Computed values

[DFT-PBEsol] HfRuNiZn (Pmmm): Poisson's ratio (Hill average) = 0.317, longitudinal speed of sound in a polycrystal = 4.980 km/s, transverse speed of sound in a polycrystal = 2.578 km/s, elastic Debye temperature = 356.1 K
[DFT-PBEsol] ScNbB2 (Amm2): Poisson's ratio (Hill average) = 0.171, longitudinal speed of sound in a polycrystal = 8.446 km/s, transverse speed of sound in a polycrystal = 5.322 km/s, elastic Debye temperature = 762.8 K